First-principles data

At the SOGGA level, Ti$_2$Mo$_3$WC$_3$ (P3m1) shows a volume of 12.2 Å³/atom.